| crystal | symmetry | case | method | remark | result |
|---|---|---|---|---|---|
| PtTe/Si(110) interface | - | - | r²SCAN with HSE06 band edges | this method failed its lab check | n-type barrier height 0.69 eV; p-type barrier height 0.43 eV |
| Fm-3m TiC(100) on top of Fd-3m Ge(100) | - | - | r²SCAN+rVV10 | this method failed a lab check: work of separation | work of separation 1.34 J/m2 |
| BaMgAgZn2 | Imm2 | - | r2SCAN | - | Mg NQCC (absolute value) 1.30 MHz; highest Mg NQR frequency 0.352 MHz; main component Vzz of the EFG tensor at Ag -6.27 ×10²¹ V/m²; Ag quadrupolar asymmetry parameter ηQ 0.77 |
| ordered PbZr0.2Ti0.8O3 | Cmm2 | at 300 K | r2SCAN | - | 50% quantile of the κL-weighted phonon frequency distribution 43 cm⁻¹; 90% quantile of the κL-weighted phonon frequency distribution 365 cm⁻¹ |
| W2GaC | R-3m | - | SevenNet-0 (machine-learned potential) | doubtful: it relaxed to a cell whose proportions differ from the given one's by over 8% | formation energy per atom -0.07 eV/atom |
| 4H SiC(11-20) deposited on Fdd2 PdF4(100) | - | - | r²SCAN+rVV10 with HSE06 band edges | - | valence band offset of SiC with respect to PdF4 0.61 eV; conduction band offset of SiC with respect to PdF4 0.80 eV |
| rhombohedral diantimony tritelluride | R-3m | Sb-on-Te antisite (Sb(Te)), site 6c at 0 0 0.21, in the growth that favours it most | r²SCAN+rVV10 with HSE06 band edges | - | formation energy in the 0 charge state with the Fermi level at the valence band maximum 0.22 eV; formation energy in the -1 charge state with the Fermi level at the valence band maximum 0.22 eV |
| Sb3Te7 | P1 | - | r²SCAN+rVV10 | - | crystallographic density Dx 5.84 g/cm³; energy relative to competing phases 34 meV atom⁻¹; atomisation energy per atom 2.65 eV/atom |